First-principles data

| Formula | Space group | Functional | Minimum distance from H to its nearest neighbors [Å] | Longest H bond length in the first coordination shell [Å] |
|---|---|---|---|---|
| C₃H₆MoN₂O₆ | P2₁/m, no. 11 | r²SCAN+rVV10 | 0.976 | 1.077 |